| compound | symmetry | functional | remark | magnetic moment [μB per formula unit] |
|---|---|---|---|---|
| α-NiS | P6_3/mmc | r²SCAN0 | in its own antiferromagnetic order | 0.00 |
| Ti9Mn3CN2 | P-3m1 | hybrid DFT (HSE06) | another spin order may be lower | 8.36 |
| CaLaAlHfO6 | P2_1 | DFT (r2SCAN) | - | 0.00 |
| Li4CdIn4Se5S4 | P-1 | r²SCAN+rVV10 | - | 0.00 |
| TiCoS2 | P-31m | PBEsol+SOC | another spin order may be lower | 2.30 |
| Ta2VO6 | P4_2/mnm | hybrid DFT (HSE06) | not the ground state | 3.00 |
| Sr2Ni3O5 | Cmmm | DFT (r2SCAN) | another spin order may be lower | 2.15 |
| CaCu3SiGe3O12 | R-3 | LDA+U | another spin order may be lower | 3.0 |
| CsLiMgI4 | I-4 | DFT (r2SCAN) | - | 0.00 |
| Ba4Hf3PoO12 | R-3 | hybrid DFT (HSE06) | - | 0.00 |
| MoS2 | P6_3/mmc | HSE06+D3 | - | 0.00 |
| Rb3MnSc3S8 | R-3m | r²SCAN+rVV10 | - | 0.00 |
| LiTi2Fe6O13 | P1 | PBE+U | another spin order may be lower | 19.01 |
| Mn6CoHgO12 | R-3 | PBE+U | another spin order may be lower | 25.0 |
| MgB2O4 | C2/c | DFT (r2SCAN) | - | 0.00 |
| Ba5Sb2O2 | Pbam | DFT (r2SCAN) | - | 0.00 |
| α-NaFeO2-type SrHfN2 | R-3m | r²SCANh | - | 0.00 |
| Ba8Zn2In3 | P2/m | DFT (r2SCAN) | - | 0.00 |
| Mg3VO4 | Pm-3m | DFT (r2SCAN) | - | 0.00 |
| YCu2Al3 | P6/mmm | DFT (r2SCAN) | - | 0.00 |
| MgZn4Te5 | P3m1 | r²SCAN+rVV10 | - | 0.00 |
| BiFe2SbO6 | Cm | SCAN | other calculations of this phase find no net moment | 10.0 |
| Cu2ZnSnSeS3 | P1 | hybrid DFT (HSE06) | - | 0.00 |
| Cs2Mn7Sb4Te2 | Cmm2 | r²SCAN+rVV10 | the magnetic order is undecided | 5.00 |